DFT results

## Au1 Eu2 Ge3 (Fmmm, no. 69)
r2SCAN meta-GGA results
number of electrons in occupied 5d states per Eu atom: 1.6
centre of gravity of the occupied Eu 5d states with respect to the Fermi energy: -3.22 eV
number of electrons in occupied 4f states per Eu atom: 6.8
centre of gravity of the occupied Eu 4f states with respect to the Fermi energy: -0.31 eV
number of electrons in occupied 5d states per Au atom: 9.5
centre of gravity of the occupied Au 5d states with respect to the Fermi energy: -5.39 eV

## Cs1 Mn1 O8 Sn3 (P1, no. 1)
r2SCAN+U results
number of electrons in occupied 5p states per Sn atom: 0.9
occupied Sn 5p band centre relative to the VBM: -4.89 eV
number of electrons in occupied 2p states per O atom: 5.1
occupied O 2p band centre relative to the VBM: -3.37 eV

## Ba1 Lu1 N7 Si4 (P6_3mc, no. 186)
r2SCAN meta-GGA results
number of electrons in occupied 5p states per Ba atom: 5.9
occupied Ba 5p band centre relative to the VBM: -11.28 eV
number of electrons in occupied 5d states per Lu atom: 1.4
occupied Lu 5d band centre relative to the VBM: -3.18 eV
number of electrons in occupied 4f states per Lu atom: 14
occupied Lu 4f band centre relative to the VBM: -2.46 eV

## Br6 In1 Rb1 Zn2 (C2/c, no. 15)
r2SCAN+rVV10 results
number of electrons in occupied 5p states per In atom: 0.9
number of electrons in occupied 4p states per Br atom: 5.6
occupied Br 4p band centre relative to the VBM: -2.04 eV

## Ca1 Cl4 F4 Pb3 (P4mm, no. 99)
r2SCAN meta-GGA results
number of electrons in occupied 6s states per Pb atom: 1.9
occupied Pb 6s band centre relative to the VBM: -5.15 eV
number of electrons in occupied 6p states per Pb atom: 0.8
occupied Pb 6p band centre relative to the VBM: -3.04 eV
number of electrons in occupied 3p states per Cl atom: 5.5
occupied Cl 3p band centre relative to the VBM: -1.29 eV

## BiAuO3 (Cmcm)
r2SCAN meta-GGA results
number of electrons in occupied 2p states per O atom: 5.0
occupied O 2p band centre relative to the VBM: -3.72 eV

## α-AgCuPO4
r2SCAN meta-GGA results
number of electrons in occupied 2p states per O atom: 5.1
occupied O 2p band centre relative to the VBM: -4.12 eV

## B2 Mn4 Zr1 (Cmmm, no. 65)
r2SCAN meta-GGA results
number of electrons in occupied 4d states per Zr atom: 3.0
centre of gravity of the occupied Zr 4d states with respect to the Fermi energy: -2.99 eV
number of electrons in occupied 3d states per Mn atom: 5.7
centre of gravity of the occupied Mn 3d states with respect to the Fermi energy: -2.88 eV
number of electrons in occupied 2p states per B atom: 2.8
centre of gravity of the occupied B 2p states with respect to the Fermi energy: -3.60 eV

## Ca3Cm2Sb3O14 (P-1, no. 2)
r2SCAN meta-GGA results
Cm 6d electron count per atom (filled states): 1.2
centre of gravity of the filled curium 6d states with respect to the Fermi energy: -3.40 eV
Cm 5f electron count per atom (filled states): 7.0
centre of gravity of the filled curium 5f states with respect to the Fermi energy: -1.73 eV
number of electrons in occupied 5s states per Sb atom: 0.7
centre of gravity of the occupied Sb 5s states with respect to the Fermi energy: -8.59 eV

## C4 La2 Ni1 (Ibam, no. 72)
r2SCAN meta-GGA results
number of electrons in occupied 5d states per La atom: 1.9
centre of gravity of the occupied La 5d states with respect to the Fermi energy: -3.35 eV
number of electrons in occupied 4f states per La atom: 0.2
centre of gravity of the occupied La 4f states with respect to the Fermi energy: -2.62 eV
number of electrons in occupied 3d states per Ni atom: 8.7
centre of gravity of the occupied Ni 3d states with respect to the Fermi energy: -2.29 eV

## Ni3 Pt4 V2 (C2/m, no. 12)
r2SCAN meta-GGA results
number of electrons in occupied 3d states per V atom: 3.8
centre of gravity of the occupied V 3d states with respect to the Fermi energy: -2.38 eV
number of electrons in occupied 3d states per Ni atom: 8.8
centre of gravity of the occupied Ni 3d states with respect to the Fermi energy: -1.66 eV
number of electrons in occupied 5d states per Pt atom: 8.9
centre of gravity of the occupied Pt 5d states with respect to the Fermi energy: -4.14 eV

## Ir6 Mn2 Ru1 (P-1, no. 2)
r2SCAN meta-GGA results
number of electrons in occupied 3d states per Mn atom: 5.6
centre of gravity of the occupied Mn 3d states with respect to the Fermi energy: -2.99 eV
number of electrons in occupied 4d states per Ru atom: 7.2
centre of gravity of the occupied Ru 4d states with respect to the Fermi energy: -3.24 eV
number of electrons in occupied 5d states per Ir atom: 7.9
centre of gravity of the occupied Ir 5d states with respect to the Fermi energy: -3.86 eV

## Cu1 Sn1 U1 (P6_3/mmc, no. 194)
r2SCAN meta-GGA results
number of electrons in occupied 6d states per U atom: 2.6
centre of gravity of the occupied U 6d states with respect to the Fermi energy: -2.66 eV
number of electrons in occupied 5f states per U atom: 3.0
centre of gravity of the occupied U 5f states with respect to the Fermi energy: -0.64 eV
number of electrons in occupied 3d states per Cu atom: 9.7
centre of gravity of the occupied Cu 3d states with respect to the Fermi energy: -3.26 eV

## Bi2 Cs2 S6 U1 (C2/m, no. 12)
r2SCAN+rVV10 results
number of electrons in occupied 5p states per Cs atom: 6.0
occupied Cs 5p band centre relative to the VBM: -8.99 eV
number of electrons in occupied 6s states per Bi atom: 2.0
occupied Bi 6s band centre relative to the VBM: -10.44 eV
number of electrons in occupied 6p states per Bi atom: 2.1
number of electrons in occupied 6d states per U atom: 2.3

## In4 Mg2 Sn1 Zr1 (I4/mmm, no. 139)
r2SCAN meta-GGA results
number of electrons in occupied 4d states per Zr atom: 3.3
centre of gravity of the occupied Zr 4d states with respect to the Fermi energy: -1.62 eV
number of electrons in occupied 5s states per In atom: 1.3
centre of gravity of the occupied In 5s states with respect to the Fermi energy: -5.50 eV
number of electrons in occupied 5p states per In atom: 2.3
centre of gravity of the occupied In 5p states with respect to the Fermi energy: -3.25 eV

## CH4N8O4 (Pc, no. 7)
r2SCAN+rVV10 results
number of electrons in occupied 2p states per C atom: 2.0
occupied C 2p band centre relative to the VBM: -6.78 eV
number of electrons in occupied 1s states per H atom: 0.5
occupied H 1s band centre relative to the VBM: -8.27 eV
number of electrons in occupied 2p states per O atom: 4.4
occupied O 2p band centre relative to the VBM: -2.91 eV

## As1 La5 Te4 (I4/mmm, no. 139)
r2SCAN+rVV10 results
number of electrons in occupied 5d states per La atom: 2.1
number of electrons in occupied 4f states per La atom: 0.2
centre of gravity of the occupied La 4f states with respect to the Fermi energy: -2.07 eV
number of electrons in occupied 4s states per As atom: 1.5
centre of gravity of the occupied As 4s states with respect to the Fermi energy: -10.54 eV
number of electrons in occupied 4p states per As atom: 3.8

## La6AgIn3 (P21/m)
r2SCAN meta-GGA results
number of electrons in occupied 5s states per In atom: 1.2
centre of gravity of the occupied In 5s states with respect to the Fermi energy: -5.34 eV
number of electrons in occupied 5p states per In atom: 2.0
centre of gravity of the occupied In 5p states with respect to the Fermi energy: -1.44 eV

## C6H7ClINO4 (P-1, no. 2)
r2SCAN+rVV10 results
number of electrons in occupied 2p states per C atom: 2.8
occupied C 2p band centre relative to the VBM: -4.75 eV
number of electrons in occupied 1s states per H atom: 0.6
occupied H 1s band centre relative to the VBM: -6.86 eV
number of electrons in occupied 2p states per O atom: 4.7
occupied O 2p band centre relative to the VBM: -4.17 eV

## Rb2KHgF6 (P-1)
r2SCAN meta-GGA results
number of electrons in occupied 2p states per F atom: 5.7
occupied F 2p band centre relative to the VBM: -2.14 eV

## C4H14Al2N2O10P2 (P2_1/c, no. 14)
r2SCAN+rVV10 results
number of electrons in occupied 2p states per N atom: 3.7
occupied N 2p band centre relative to the VBM: -6.38 eV
number of electrons in occupied 1s states per H atom: 0.6
occupied H 1s band centre relative to the VBM: -5.42 eV
number of electrons in occupied 3p states per Al atom: 0.7
occupied Al 3p band centre relative to the VBM: -4.47 eV

## Cu5 In2 Ti1 (P4/mmm, no. 123)
r2SCAN meta-GGA results
number of electrons in occupied 3d states per Ti atom: 3.0
centre of gravity of the occupied Ti 3d states with respect to the Fermi energy: -1.75 eV
number of electrons in occupied 3d states per Cu atom: 9.7
centre of gravity of the occupied Cu 3d states with respect to the Fermi energy: -3.32 eV
number of electrons in occupied 5s states per In atom: 1.3
centre of gravity of the occupied In 5s states with respect to the Fermi energy: -6.68 eV

## Ba6 O8 U1 (Fm-3m, no. 225)
r2SCAN+U results
number of electrons in occupied 2p states per O atom: 5.1
centre of gravity of the occupied O 2p states with respect to the Fermi energy: -4.56 eV

## Ag4 In1 Zn2 (P1, no. 1)
r2SCAN meta-GGA results
number of electrons in occupied 5p states per In atom: 3.0
centre of gravity of the occupied In 5p states with respect to the Fermi energy: -3.37 eV